Computed values

orthorhombic mercury(II) sulfide [Pmn2_1] was studied in r2SCAN, where its strong-absorption edge at α = 10 × 10⁴ cm⁻¹ equals 1.990 eV, its R at 589 nm equals 32.37 %, its refractive index at 589 nm equals 3.534, its refractive index at 193 nm equals 1.764 and its extinction coefficient κ (λ = 193 nm) equals 1.588. In experiments on HgS (α (cinnabar, hexagonal), P3121), the refractive index is 2.8.

Within HSE06, monoclinic CuGaOS [P2_1/c] is found to have a strong-absorption edge at α = 10 × 10⁴ cm⁻¹ of 3.025 eV, a R at 589 nm of 16.46 %, a refractive index at 589 nm of 2.355, an extinction coefficient κ (λ = 589 nm) of 0.142, a refractive index at 193 nm of 2.225 and an extinction coefficient κ (λ = 193 nm) of 0.948.

Within HSE06, triclinic Mg2ZnCdO4 [P1] (Cm order) is found to have a strong-absorption edge at α = 10 × 10⁴ cm⁻¹ of 4.425 eV, a R at 589 nm of 9.978 %, a refractive index at 589 nm of 1.923, an extinction coefficient κ (λ = 589 nm) of 0.000, a refractive index at 193 nm of 2.130 and an extinction coefficient κ (λ = 193 nm) of 0.491.

Within GW (G0W0 from r2SCAN), tetragonal Tl4CdHgSi2Te8 [P-42m] is found to have a strong-absorption edge at α = 10 × 10⁴ cm⁻¹ of 2.026 eV, a R at 589 nm of 36.08 %, a refractive index at 589 nm of 3.902, a refractive index at 193 nm of 1.497 and an extinction coefficient κ (λ = 193 nm) of 2.268.